Calculated properties

According to r²SCAN+D3(BJ), Hf₃PtSe₈ in P3̄m1 has a cell volume of 290.5 Å³ and a number of formula units Z of 1.
According to DFT-r2SCAN, ScAg₈As in Cmcm has a cell volume (Z = 4) of 712.4 Å³ and a volume per atom of 17.81 Å³.
According to PET-MAD-S 1.6 (machine-learned potential), silver sulfide (Ag₂S) in Cmcm has a cell volume of 243.7 Å³ and a number of formula units Z of 4.
According to DFT-PBEsol, Nb₂GaSn₃ in Fdd2 has a cell volume (48 atoms) of 1018 Å³ and a volume per atom of 21.20 Å³.
At the DFT-r2SCAN level, Hg₂Ta₂O₇ in C2/c shows a cell volume of 574.2 Å³ and a number of atoms in the cell of 44.
At the SCAN+rVV10 level, Pb₄HgSeTe₄ in I4/mmm shows a cell volume (Z = 2) of 644.9 Å³.
According to r²SCAN+rVV10, CsCd₂AsTe in P4/mmm has a cell volume (Z = 2) of 320.0 Å³.
At the DFT-HSE06 level, V3Al4 in Immm shows a cell volume (14 atoms) of 198.9 Å³.
According to rigid-ion Morse (force field), ordered Ge₀.₅Sn₀.₂₅Si₀.₂₅O₂ in P1̄ has a cell volume (12 atoms) of 116.7 Å³.
At the DFT-r2SCAN level, Ga₆S₇ in P3m1 shows a cell volume of 571.0 Å³ and a number of atoms in the cell of 26.
At the GFN1-xTB (tight binding) level, GaAl₃SbPAs₂ in Amm2 shows a cell volume of 367.2 Å³, a number of formula units Z of 2 and a volume per atom of 22.95 Å³.
According to DFT-HSE06, Pd₂AgSn in P4/mmm has a cell volume (8 atoms) of 135.5 Å³.
At the r²SCAN+rVV10 level, NaThPo₂ in Fm3̄m shows a cell volume (Z = 4) of 491.5 Å³.
According to DFT-r2SCAN, CsCu₂Cl₃ in Cmcm has a cell volume of 631.7 Å³ and a number of formula units Z of 4.
At the r²SCAN+U level, Ba₆Mn₅V₂O₃(PO₄)(P₂O₇)₅ in P1 shows a cell volume (66 atoms) of 880.4 Å³.
At the HISS level, Ta₅Rh in Cmmm shows a cell volume of 205.3 Å³, a number of formula units Z of 2 and a volume per atom of 17.11 Å³.
According to DFT-r2SCAN, Ni₂Mn₃O₈ in P1̄ has a cell volume (Z = 1) of 123.4 Å³.
According to DFT-PBE, ZrSiC₂ in R3m has a cell volume (hexagonal axes) of 161.6 Å³ and a number of atoms in the cell of 12.
According to DFT-r2SCAN, tungsten diboride (WB₂) in Cmmm has a cell volume (Z = 2) of 52.48 Å³.
At the MEAM (force field) level, V₄Ni in C2/m shows a cell volume (Z = 2) of 129.8 Å³.
At the DFT-r2SCAN level, Al₂SnS₄ in Cccm shows a cell volume of 635.9 Å³, a number of formula units Z of 4 and a volume per atom of 22.71 Å³.
According to SevenNet-0 (machine-learned potential), GdCuO₃ in R3̄c has a cell volume (hexagonal axes, Z = 6) of 335.2 Å³.
At the DFT (LDA) level, hafnium nitride (HfN) in P6₃/mmc shows a cell volume (4 atoms) of 44.51 Å³.
According to r²SCANh, SrZn7Sc16O32 in P-43m has a cell volume (Z = 1) of 677.0 Å³.
According to Stillinger-Weber (force field), Cd3ZnSe4 in P-4m2 has a cell volume of 210.9 Å³, a number of atoms in the cell of 8 and a volume per atom of 26.36 Å³.
According to DFT-HSE06, Cu₂AlBS₄ in I4̄ has a cell volume of 261.8 Å³, a number of atoms in the cell of 16 and a volume per atom of 16.36 Å³.
At the DFT-r2SCAN level, Pt₆ZnIn in P4/mmm shows a cell volume of 123.8 Å³, a number of atoms in the cell of 8 and a volume per atom of 15.48 Å³.
At the DFT-r2SCAN level, K2Cd2SnAs in P4mm shows a cell volume of 178.4 Å³ and a number of atoms in the cell of 6.
At the DFT-r2SCAN level, Hf2Al3 in Fdd2 shows a cell volume (Z = 8) of 716.4 Å³.
According to DFT-PBEsol, CrAl₁₂ in Im3̄ has a cell volume of 414.8 Å³ and a number of atoms in the cell of 26.
According to rev-vdW-DF2, P4Se3 in R-3m has a cell volume (hexagonal axes) of 832.5 Å³, a number of formula units Z of 6 and a volume per atom of 19.82 Å³.
According to r²SCAN+rVV10, NaYTe₂ in I4₁/amd has a cell volume (Z = 4) of 489.8 Å³.